DFT results

r²SCAN gives a neutral Vac_Sc center (next to 2 C and 1 O) in Sc8C3Se4O [R-3m, #166] (32-atom cell, μi = μi(pure element)) an energy of formation of 3.46 eV.

r²SCAN gives a neutral Vac_Ca center in Ca5Au2 [C2/c, #15] (8f site at (0.22, 0.08, 0.32), Ca-rich conditions) an energy of formation of 1.43 eV.

PBEsol predicts that a neutral Si vacancy (site 1 of 2) in NaPd3Si2 [Imm2] (36-atom cell, from the pure elements) has an energy of formation of 2.19 eV.

revTPSS gives a neutral Ta vacancy (site 3 of 7) in Ta13Nb3 [Amm2] (32-atom cell, Ta-rich) (remark: doubtful: it includes the strain energy of another functional's geometry) an energy of formation of 3.40 eV.

PBEsol gives a neutral Vac_Mo center in MoSi3C4 [Pmm2, #25] (32-atom cell, μi = μi(pure element)) an energy of formation of 2.59 eV.

r2SCAN+SOC predicts that a neutral Vac_Zr center (site 1 of 3) in Zr3Ta3Al2C4 [P3m1, #156] (36-atom cell, μi = μi(pure element)) has an energy of formation of 5.09 eV.

r²SCAN gives a neutral Te vacancy in CuCd2GaTe4 [I-4] (Te-rich) an energy of formation of 2.65 eV.

LDA gives a neutral Vac_Cs center in Cs2Hg3I8 [Cm, #8] (26-atom cell, μi = μi(pure element)) (remark: doubtful: it includes the strain energy of another functional's geometry) an energy of formation of 4.55 eV.

r²SCAN predicts that a neutral Vac_Fe center in FeSn2 [I4/mcm, #140] (under iron-rich conditions) has an energy of formation of 0.68 eV.

MACE-MPA-0 (machine-learned potential) predicts that a neutral Vac_W center (site 2 of 2) in TaNb3W2C3 [P3m1, #156] (36-atom cell, μi = μi(pure element)) has an energy of formation of 2.97 eV.

MS-B86bl predicts that a neutral Cu vacancy in ScCuB [Cmcm] (30-atom cell, from the pure elements) (remark: doubtful: it includes the strain energy of another functional's geometry) has an energy of formation of 1.17 eV.

HSE06 gives a neutral Sn_Bi center in Au2In2SnBi [R3m, #160] (24-atom cell, μi = μi(pure element)) (remark: doubtful: it includes the strain energy of another functional's geometry) an energy of formation of -0.16 eV.

HSE06+D3(BJ) gives a neutral Nb_Zr center in ordered ZrTa0.5Nb0.5Te4 [P-3m1, #164] (36-atom cell, μi = μi(pure element)) (remark: doubtful: it includes the strain energy of another functional's geometry) an energy of formation of 1.99 eV.

r²SCAN gives a neutral O vacancy in SrO2 [I4/mmm] (O-rich) an energy of formation of 0.46 eV.

r2SCAN+rVV10 gives a neutral Vac_Se center in ordered CdTe0.75Se0.25 [Pmm2, #25] (under selenium-rich conditions) an energy of formation of 2.96 eV.

r2SCAN+SOC gives a neutral Hf_Ti center (next to 4 S and 2 Se) in a sheet of ordered Hf0.6Ti0.4S0.8Se1.2 (30-atom cell, μi = μi(pure element)) (remark: doubtful: it includes the strain energy of another functional's geometry) an energy of formation of -0.90 eV.